DFT results

| crystal | symmetry | system | method | remark | result |
|---|---|---|---|---|---|
| YMg₂SbO₆ | R3 | - | SevenNet-0 (machine-learned potential) | - | wavenumber of the lowest-lying optical phonon at the Brillouin zone centre (negative if imaginary) 165.9 1/cm |
| MgHgO2 | R-3m | - | r²SCAN | - | wavenumber of the lowest-lying optical phonon at the Brillouin zone centre (negative if imaginary) 129.5 1/cm; average lattice thermal conductivity at room temperature 22.68 W m-1 K-1; 300 K lattice thermal conductivity (LTC) transverse to the c axis 19.63 W m-1 K-1; c-axis component of the lattice thermal conductivity tensor at room temperature 28.77 W m-1 K-1; mean κ_lat of the monoisotopic crystal at room temperature 23.22 W m-1 K-1 |
| Sc₆Sn₂SiTe₃ | C2/m | - | GGA-PBEsol | - | wavenumber of the lowest-lying optical phonon at the Brillouin zone centre (negative if imaginary) 65.36 1/cm |
| Pb₂ZnSn₃Se₆ | C2/m | - | GGA-PBEsol | - | wavenumber of the lowest-lying optical phonon at the Brillouin zone centre (negative if imaginary) -78.77 1/cm |
| CdZn₂Te₃ | P31m | - | PET-OMat-S (machine-learned potential) | - | wavenumber of the lowest-lying optical phonon at the Brillouin zone centre (negative if imaginary) 35.36 1/cm; average lattice thermal conductivity at room temperature 5.085 W m-1 K-1; 300 K lattice thermal conductivity (LTC) transverse to the c axis 5.077 W m-1 K-1; c-axis component of the lattice thermal conductivity tensor at room temperature 5.101 W m-1 K-1; mean κ_lat of the monoisotopic crystal at room temperature 5.175 W m-1 K-1 |
| FeB-type HfSi | - | +1.5% (100) biaxial strain | r²SCAN | - | wavenumber of the lowest-lying optical phonon at the Brillouin zone centre (negative if imaginary) 104.8 1/cm |
| CsKAuAs | Ama2 | - | GGA-PBEsol | - | wavenumber of the lowest-lying optical phonon at the Brillouin zone centre (negative if imaginary) 39.11 1/cm |
| TeO₃ | P6₃22 | - | GGA-PBEsol | - | wavenumber of the lowest-lying optical phonon at the Brillouin zone centre (negative if imaginary) 185.5 1/cm; average lattice thermal conductivity at room temperature 33.60 W m-1 K-1; 300 K lattice thermal conductivity (LTC) transverse to the c axis 23.74 W m-1 K-1; c-axis component of the lattice thermal conductivity tensor at room temperature 53.33 W m-1 K-1; mean κ_lat of the monoisotopic crystal at room temperature 34.80 W m-1 K-1 |
| paramelaconite (Cu₄O₃) | - | - | r²SCAN | - | wavenumber of the lowest-lying optical phonon at the Brillouin zone centre (negative if imaginary) 57.42 1/cm |
| ZnCuSi | F4̄3m | - | GGA-PBEsol | - | wavenumber of the lowest-lying optical phonon at the Brillouin zone centre (negative if imaginary) 138.8 1/cm; electron-phonon coupling strength λ 0.363; 300 K electron mean free path 13.60 nm |
| MoPd3 | I4/mmm | - | EAM (force field) | - | wavenumber of the lowest-lying optical phonon at the Brillouin zone centre (negative if imaginary) 123.4 1/cm |
| In₃NbTe₂ | I4/mmm | - | MACE-MPA-0 (machine-learned potential) | doubtful: it relaxed to a cell whose proportions differ from the given one's by over 8% | wavenumber of the lowest-lying optical phonon at the Brillouin zone centre (negative if imaginary) -59.21 1/cm |
| In₅As₃SO₂ | Pmm2 | +1.6% axial strain along [100] at fixed cross-section | GGA-PBEsol | - | wavenumber of the lowest-lying optical phonon at the Brillouin zone centre (negative if imaginary) -26.51 1/cm |
| YPd₇ | Fm3̄m | - | SevenNet-l3i5 (machine-learned potential) | - | wavenumber of the lowest-lying optical phonon at the Brillouin zone centre (negative if imaginary) 82.23 1/cm |
| PbCd3Se3Te | Pmm2 | -3% biaxial strain in the (010) plane | r²SCAN | - | wavenumber of the lowest-lying optical phonon at the Brillouin zone centre (negative if imaginary) 18.87 1/cm; direction-averaged optical dielectric constant 6.879; long-wavelength index of refraction (isotropic average) 2.623 |
| In₂Br₄ICl | Cm | - | rVV10 | - | wavenumber of the lowest-lying optical phonon at the Brillouin zone centre (negative if imaginary) 47.67 1/cm |